r²SCAN gives MgRuSi in No. 62 an energy above hull of 0.0 meV/atom, a cohesive energy of 4.74 eV/atom, a states at Fermi level of 0.36 per eV per atom, an unenhanced Sommerfeld coefficient of 2.58 mJ/(mol K²) and a density of 5.55 g/cm³.
r²SCAN gives CeIr2Ge2 in P4/nmm an energy above hull of 0.0 meV/atom, a cohesive energy of 6.05 eV/atom, a states at Fermi level of 0.68 per eV per atom, an unenhanced Sommerfeld coefficient of 7.95 mJ/(mol K²), a density of 12.2 g/cm³ and a formation energy with spin-orbit coupling of -0.848 eV/atom.
r²SCAN predicts that Ca2Ni3RhGe4 in No. 115 has an energy above hull of 28 meV/atom, a cohesive energy of 4.52 eV/atom, a states at Fermi level of 0.42 per eV per atom, an unenhanced Sommerfeld coefficient of 9.9 mJ/(mol K²) and a density of 6.59 g/cm³.
r²SCAN gives NaBa3PdO6 in No. 167 an isochoric heat capacity (50 K) of 54 J/(mol K), an isochoric heat capacity (100 K) of 122 J/(mol K), an isochoric heat capacity (200 K) of 204 J/(mol K), an isochoric heat capacity (298 K) of 236 J/(mol K), an isochoric heat capacity (600 K) of 264 J/(mol K) and an isochoric heat capacity (1000 K) of 271 J/(mol K).